r²SCAN gives a (010) slab of ScAuSnS₂Se [Cmcm] (14.0 Å film) a theoretical smallest direct gap of 1.672 eV.